Calculated properties

HSE06 run on amorphous Al2O3, interstitial Au (remark: this method missed its lab check; a learned potential made the glass; only 3 of 6 sites gave a value) finished: standard deviation over sites of the vertical level above valence band (charge +1 to 0) = 0.29 eV